Computed values

MACE-MPA-0 (machine-learned potential) run on TaNb3Ru in Cm finished: unit-cell volume (10 atoms) = 171.8 Å³
revPBE run on RbOs2O6 β-pyrochlore finished: unit cell volume (Z = 8) = 1081 Å³
HISS run on HfTa2W3C6 in P4/mmm finished: volume of the unit cell = 127.9 Å³, number of atoms in the cell = 12
SOGGA run on TaAgAl in I4mm finished: unit-cell volume (Z = 2) = 97.19 Å³
SevenNet-0 (machine-learned potential) run on B2 NiAl finished: unit cell volume (2 atoms) = 24.04 Å³
r2SCAN meta-GGA run on Y2ErAuZn2 in P-3m1 finished: conventional cell volume (6 atoms) = 135.2 Å³, volume per atom = 22.54 Å³
MACE-MPA-0+D3(BJ) (machine-learned potential) run on Cu2CdSiTe3S in Cm finished: cell volume V (Z = 2) = 405.2 Å³
MACE-MPA-0 (machine-learned potential) run on ZnCd7Te8 in P3m1 finished: conventional cell volume = 573.9 Å³, number of formula units Z = 1
r2SCAN meta-GGA run on Ti2VIr3 in P4/mmm finished: unit cell volume = 87.13 Å³, number of atoms in the cell = 6
r2SCAN+U run on Ni2InSbO6 in R3 finished: volume of the unit cell (hexagonal axes) = 333.0 Å³, number of atoms in the cell = 30
r2SCAN meta-GGA run on Th3HfO8 in I-42m finished: unit cell volume (Z = 2) = 339.8 Å³, volume per atom = 14.16 Å³
r2SCAN meta-GGA run on Ti8C2N3 in C2/m finished: unit cell volume = 308.0 Å³, number of atoms in the cell = 26, volume per atom = 11.85 Å³